First-principles data

formula; space group; functional; remark; total magnetic moment [μB per formula unit]
FrB3O5; P212121; r2SCAN; -; 0.00
RhMn5; P4/mmm; PBEsol+SOC; another spin order may be lower; 18.61
Hf3MnIr2; P4/mmm; r2SCAN; -; 0.00
VTaFe2O8; Amm2; PBE+U; another spin order may be lower; 10.00
GeAs2Te5; Pnma; r2SCAN+rVV10; -; 0.00
Ag2Pd; I4/mmm; r2SCAN+rVV10; -; 0.00
Pt2NbTi5; P-4m2; r2SCAN; -; 0.00
γ-MnS; P63mc; r2SCAN; -; 0.00
Nb2Ti3C5; C2/m; r2SCAN; -; 0.00
Cu2KRbF6; P4/m; r2SCAN; -; 0.00
IrBaCl6; R-3m; PBEsol; another spin order may be lower; 0.81
CoZrLiSi; P-43m; HSE06; another spin order may be lower; 1.0
GdNi2B2C; I4/mmm; r2SCAN; the magnetic order is undecided; 7.28
SnLaSi; Cmcm; r2SCAN; -; 0.00
Cd3SiO5 (tricadmium silicate); P4/nmm; HSE06; -; 0.00
KHCl2; I4/mcm; r2SCAN; -; 0.00
Ni2Pd4PtCo; R3m; PBEsol; another spin order may be lower; 4.40
PtCo; I41/amd; LDA; -; 2.07
I-copper tungsten selenide; -; r2SCAN+rVV10; -; 0.00
CuHgSeI; P3m1; r2SCAN+rVV10; -; 0.00
TiS3 (titanium trisulfide); P21/m; r2SCAN; -; 0.00
BiPO4 (bismuth phosphate); C2; PBEsol; -; 0.00
NiK2O2; I4/mmm; PBEsol; other calculations of this phase find no net moment; 2.0
AlMn2Ti; P4/mmm; PBEsol; other calculations of this phase find no net moment; 2.92
neighborite (sodium magnesium fluoride); -; r2SCAN+rVV10; -; 0.00
Bi3AsO6; C2/m; r2SCAN; -; 0.00
Mo2SiO7; P21; r2SCAN+rVV10; -; 0.00
SnFeBiSrO6; R3; TASK; not the ground state; 5.0
MoScSbO6; Cmmm; r2SCAN+rVV10; the magnetic order is undecided; 0.00
Zn2V2O7 (zinc pyrovanadate); Fd-3m; r2SCAN; -; 0.00
BaS2 (barium disulfide); Cmce; HSEsol; -; 0.00
TaVSe4; P-6m2; PBEsol; another spin order may be lower; 0.84